{"compound": "hexagonal InSrGe", "space_group": "P6_3/mmc", "method": "DFT (r2SCAN)", "interband ε2 at 0.5 eV": 3.1, "interband ε2 at 0.75 eV": 7.9, "interband ε2 at 1 eV": 25, "interband ε2 at 1.25 eV": 18, "interband ε2 at 1.5 eV": 18, "interband ε2 at 2 eV": 16}
{"compound": "Rh2FeSi", "space_group": "I4/mmm", "method": "DFT (r2SCAN)", "interband ε2 at 3 eV": 20, "interband ε2 at 5 eV": 7.7}
{"compound": "KHg", "space_group": "P-1", "method": "DFT (r2SCAN)", "interband ε2 at 3 eV": 2.3, "interband ε2 at 5 eV": 3.8}
{"compound": "orthorhombic Bi6Pd6Ca", "space_group": "Immm", "method": "DFT (r2SCAN)", "interband ε2 at 0.5 eV": 87, "interband ε2 at 0.75 eV": 46, "interband ε2 at 1 eV": 39, "interband ε2 at 1.25 eV": 38, "interband ε2 at 1.5 eV": 29, "interband ε2 at 2 eV": 24}
{"compound": "rhombohedral Pd12SrSi6", "space_group": "R-3m", "method": "DFT (r2SCAN)", "interband ε2 at 3 eV": 9.3, "interband ε2 at 5 eV": 6.3}
{"compound": "orthorhombic AuPt2Mg6", "space_group": "Immm", "method": "DFT (r2SCAN)", "interband ε2 at 0.5 eV": 18, "interband ε2 at 0.75 eV": 16, "interband ε2 at 1 eV": 17, "interband ε2 at 1.25 eV": 45, "interband ε2 at 1.5 eV": 30, "interband ε2 at 2 eV": 16}
{"compound": "orthorhombic Mg10LaBa", "space_group": "Pmmm", "method": "DFT (r2SCAN)", "interband ε2 at 0.5 eV": 65, "interband ε2 at 0.75 eV": 44, "interband ε2 at 1 eV": 40, "interband ε2 at 1.25 eV": 34, "interband ε2 at 1.5 eV": 34, "interband ε2 at 2 eV": 17}
{"compound": "LaYCu2Bi4", "space_group": "P4mm", "method": "r²SCAN+rVV10", "interband ε2 at 3 eV": 17, "interband ε2 at 5 eV": 8.0}